DFT results

Within DFT (r2SCAN), hexagonal TiFeSi (space group P-62m, No. 189) is found to have a magnetization M of 0.00 μB per atom. cubic MgRh₂Tl (space group Fm-3m, No. 225) was studied in DFT (r2SCAN), where its magnetization M equals 0.00 μB per atom.